| Crystal | Space group | System | Method | Average Mössbauer isomer shift (IS) referenced to iridium metal [mm/s] |
|---|---|---|---|---|
| ScNbIr2Bi2 | Pmn21 | 193Ir Mössbauer spectrum | r2SCAN meta-GGA | 0.32 |